Computed values

## Cu7Si2Zn (space group I4/mmm, #139)
r²SCAN results
unscreened Drude plasma frequency ħω_p: 7.02 eV
unscreened plasma energy (minimum over polarisation directions): 4.94 eV
lowest bulk plasmon energy: 15.42 eV
negative of the ratio of the real to the imaginary part of the permittivity at 633 nm: 2.4
solar absorptance at zero transmittance: 22 %
visible light transmission (VLT) through a 10 nm film: 42 %

## BiPd2Rh (space group P4/mmm, #123)
r²SCAN results
unscreened Drude plasma frequency ħω_p: 2.64 eV
unscreened plasma energy (minimum over polarisation directions): 2.54 eV
lowest bulk plasmon energy: 19.12 eV
solar absorptance at zero transmittance: 37 %
visible light transmission (VLT) through a 10 nm film: 13 %
width of the hyperbolic frequency range: 0.00 eV